orthorhombic NiCo2B3 [Cmcm, No. 63] | r2SCAN | energy of formation: -0.27 eV per atom
LiGa [Fd-3m], -3% biaxial strain in the (001) plane | PBEsol | lowest optical phonon at the zone centre (negative if imaginary): 173.3 cm⁻¹ | resistivity from phonons at 300 K (in the basal plane): 39.32 μΩ cm | resistivity from phonons at 300 K (along c): 33.41 μΩ cm | electron-phonon coupling constant λ: 0.404
TiTaW2 [P4/mmm] | PBEsol | resistivity at 300 K: 12.2 μΩ cm
orthorhombic PbLiF3 [Imma, No. 74] | PBE | net moment: 0.00 μB per atom
hexagonal TiAs [P6_3/mmc, No. 194], on the lattice of TiS | LDA | calculated band gap: 0.00 eV
tetragonal ZnNaGe [P4/nmm, No. 129] | PBEsol | resistivity times mean free path, ρλ (along c): 47.64 10⁻¹⁶ Ω m² | Poisson's ratio (Hill average): 0.274 | longitudinal speed of sound in a polycrystal: 3.789 km/s | transverse speed of sound in a polycrystal: 2.115 km/s | elastic Debye temperature: 258.9 K
monoclinic LaB3O6 [C2, No. 5] | r2SCAN | density: 3.37 g/cm³ | energy above competing phases: 55 meV/atom | cohesive energy: 6.88 eV/atom [observed: LaB3O6 (monoclinic, C2/c): density = 4.18 g/cm³ (single crystal)]
trigonal NbCuCl6 [P3, No. 143] | the Bethe-Salpeter equation (on r2SCAN's bands) | binding energy of the lowest singlet exciton by the Bethe-Salpeter equation: 0.641 eV | height of the first bright exciton above the lowest singlet: 0.000 meV | total oscillator strength of the first bright exciton: 1.00 per nm³ | best-polarised oscillator strength of the first bright exciton: 1.5 per nm³ | height of the lowest singlet exciton above the lowest triplet: 43.8 meV
monoclinic Na2GeO3 [C2/m, No. 12] | r2SCANh | calculated least direct gap: 5.19 eV | density: 4.48 g/cm³ [observed: Na2GeO3 (Cmc21): density = 3.31 g/cm³ (295 K)]
orthorhombic WVN2 [Imm2, No. 44] | r2SCAN (remark: without LO-TO splitting) | top optical phonon: 654 cm⁻¹
elpasolite NaCs2SbCl6 | r2SCAN | energy of formation: -1.80 eV per atom
tetragonal LaPO4 [I4_1/amd, No. 141] | PBEsol | elastic constant C33: 314.6 GPa | elastic constant C44: 46.38 GPa | Poisson's ratio (Hill average): 0.362 | longitudinal speed of sound in a polycrystal: 6.052 km/s | transverse speed of sound in a polycrystal: 2.813 km/s | elastic Debye temperature: 395.3 K [observed: LaPO4 (monazite, P21/c): Poisson's ratio = 0.28]
orthorhombic Ir2HfLuGe [Imm2, No. 44] | PBE | density: 14.34 g/cm³ | energy above competing phases: 162 meV/atom | cohesive energy: 6.56 eV/atom | states at Fermi level: 0.62 per eV per atom
α-Ti [P63/mmc], -1.6% biaxial strain in the (0001) plane | PBEsol | lattice constant a: 2.856 Å | lattice constant c: 4.651 Å | density: 4.840 g/cm³ | mean distance to the nearest neighbour: 2.851 Å | shortest distance from Ti to its first shell of neighbours: 2.851 Å | longest distance from Ti to its first shell of neighbours: 2.856 Å [observed: unstrained Ti (P63/mmc): density = 4.5 g/cm³ (298 K); unstrained Ti (hcp, P63/mmc): a = 2.95, c = 4.67 Å]
tetragonal AlB2N2P [I-4m2, No. 119] | PBEsol (remark: doubtful) | mean electronic relative permittivity: 7.335 | long-wavelength refractive index (mean over directions): 2.708
LiNbO3-type TiMgO3, temperature: 300 | r2SCAN | share of the heat-carrying phonons' scattering that is by four-phonon collisions at 300 K by the Boltzmann equation in r2SCAN: 4 % | free path beyond which half of the heat is carried at 300 K by the Boltzmann equation in r2SCAN: 31.0 nm
KI3O8 [P-421m] | r2SCAN | energy of formation: -0.47 eV per atom
monoclinic ordered In0.4Ga0.4Al0.2P0.8As0.2 [Cm, No. 8] | GFN1-xTB (tight binding) | transverse speed of sound in a polycrystal: 2.746 km/s | elastic Debye temperature: 319.0 K
MgCu [Pm-3m], (110) surface | PET-MAD (on structures that it relaxed, not DFT) | barrier to splitting gaseous NH3 by a learned potential, which relaxed the structures: 0.55 eV | barrier to splitting adsorbed NH3 by a learned potential, which relaxed the structures: 1.29 eV
hexagonal SnInBa [P-6m2, No. 187] | r2SCAN | net moment: 0.00 μB per atom
MnRu [Pm-3m] | r2SCAN | density: 9.66 g/cm³ | energy above competing phases: -21 meV/atom | cohesive energy: 4.88 eV/atom | states at Fermi level: 0.48 per eV per atom
trigonal SnAuPdSb [P3m1, No. 156] | PBEsol | bulk modulus: 106 GPa
La2Ac3Te3 [P63/mcm] | r2SCAN+rVV10 | volume: 34.2 Å³ per atom
tetragonal Al2RhRu [P4/mmm, No. 123], substitutional gold impurity at the rhodium site (Au_Rh), 25% Au | RPBE | density of states within about 0.4 eV of the Fermi level: 0.233 states/eV per atom